formula  space group  functional  result
LiZnVO4  Cmcm  r2SCAN  clamped-ion dielectric permittivity ε(∞) 3.71; lowest optical phonon frequency at Γ 43 cm⁻¹; highest zone-centre phonon wavenumber with the longitudinal-optical (LO) correction 941 cm⁻¹; lowest polar phonon frequency 91 cm⁻¹; static birefringence Δn(0) 1.21
KNO3  R3m  r2SCAN  clamped-ion dielectric permittivity ε(∞) 2.14; lowest optical phonon frequency at Γ 113 cm⁻¹; highest zone-centre phonon wavenumber with the longitudinal-optical (LO) correction 1462 cm⁻¹; mean polar phonon frequency 145 cm⁻¹